Calculated properties

At the r²SCAN level, La2AuAl (P21/m) shows a real part of the dielectric constant at a wavelength of 633 nm of -5.5 and an imaginary part of the dielectric constant at a wavelength of 633 nm of 20.

At the r2SCAN+rVV10 level, CuZn(110) on a TaN(10−10) (tungsten carbide type) substrate shows a work of separation W_sep of 1.78 J m⁻², a W_adh (upper limit 2 × metal surface energy) of 1.78 J m⁻², a contact angle of 84 ° and an interfacial distance of 2.00 Å.

At the r²SCAN level, tetragonal Ni1 Pt4 Rh3 (#139) shows a product of resistivity and electron mean free path along the least favourable axis of 6.78 ×10⁻¹⁶ Ω m² and a degree of transport spin polarisation of -20 %.

According to r²SCAN, monoclinic Se5 Sn2 Te1 Zn4 (#12) has an average distance from the Zn site to its 6 nearest neighbors of 2.748 Å.

According to r²SCAN, orthorhombic Al3 Pd1 (#62) has a density of states at the Fermi level of 0.24 per eV per atom.

According to r2SCAN+U, trigonal F6 Na1 Ni1 Tl1 (#163) has a √⟨u_c²⟩ of Na at 298 K of 0.124 Å, a √⟨u_⊥c²⟩ of Na at 298 K of 0.124 Å, a √⟨u_c²⟩ of Tl at 298 K of 0.149 Å, a √⟨u_⊥c²⟩ of Tl at 298 K of 0.093 Å, a √⟨u_c²⟩ of Ni at 298 K of 0.119 Å and a √⟨u_⊥c²⟩ of Ni at 298 K of 0.093 Å.

According to r²SCAN, tetragonal B13 Co1 Lu4 (#128) has an unscreened intraband plasma energy of 2.77 eV, a lowest principal unscreened plasma frequency of 2.57 eV, a lowest bulk plasmon energy of 19.45 eV, a fraction of incident sunlight absorbed by an opaque specimen of 48 %, a visible light transmission (VLT) through a 10 nm film of 37 % and a hyperbolic spectral bandwidth Δ(ħω) of 0.00 eV.

At the r²SCAN level, rhombohedral Ba3 O6 Pt1 Zn1 (#167) shows a dimensionless Fröhlich coupling strength for electrons of 7.19, a Fröhlich electron-phonon coupling parameter for holes of 4.52, a polaronic binding energy of a hole of 213 meV and an effective longitudinal optical phonon frequency of 44 meV.